Simulation summary

* Rh3MoTi4 [P4/mmm]: PET-MAD-S 1.6 (machine-learned potential) unit cell volume (8 atoms) 120.6 Å³
* Ti2PtO6 [P21/c]: DFT-r2SCAN unit cell volume (72 atoms) 758.2 Å³, volume per atom 10.53 Å³
* RbAgCuBr4 [I-4m2]: PET-OMat-S (machine-learned potential) cell volume V (14 atoms) 517.5 Å³
* rambergite (MnS): DFT-r2SCAN volume of the conventional unit cell 85.60 Å³, number of atoms in the cell 4, volume per atom 21.40 Å³
* ScBN2 [P-6m2]: rev-vdW-DF2 conventional cell volume (4 atoms) 56.58 Å³, volume per atom 14.15 Å³
* Ga5C3N [P63mc]: PET-OMat-S (machine-learned potential) unit cell volume (18 atoms) 225.7 Å³, volume per atom 12.54 Å³
* Mn4Al3Si [P4/mmm]: MACE-MPA-0 (machine-learned potential) (remark: doubtful: it relaxed to a cell whose proportions differ from the given one's by over 8%) unit cell volume (8 atoms) 101.4 Å³
* CrSiSe3 [R-3]: r2SCAN+rVV10 unit cell volume (hexagonal axes) 661.8 Å³, number of atoms in the cell 30
* BiNaCs2O3 [P213]: DFT-HSE06 volume of the unit cell (28 atoms) 781.5 Å³
* CuZrP2 [P4/nmm]: MACE-MPA-0 (machine-learned potential) volume of the unit cell (8 atoms) 120.1 Å³
* Pb3Si [Pmma]: DFT (LDA) volume of the unit cell 258.0 Å³, number of atoms in the cell 8
* ordered SnS1.5Se0.5 [Imm2]: PBE+D3(BJ) cell volume V (24 atoms) 583.0 Å³, volume per atom 24.29 Å³